First-principles data

ScAu2Al2 [Pbcm, orthorhombic], without spin polarization by DFT-r2SCAN -> volume 17.6 Å³/atom
zinc blende indium phosphide [F-43m, cubic], for T = 300 K by r2SCAN+rVV10 -> cubic forces at classical thermal displacements percent of harmonic 18, four phonon percent of heat carrying phonons scattering 33, tunnelling percent of conductivity 0.00
C15H9Br3N2O2 [P1] by DFT-HSE06 -> computed least direct gap 4.05 eV, computed band gap with spin-orbit coupling 4.02 eV
RaPdO3 [P6_3/mmc, hexagonal] by DFT-HSE06 -> computed least direct gap 3.35 eV, computed band gap with spin-orbit coupling 2.96 eV, computed least direct gap with spin-orbit coupling 3.21 eV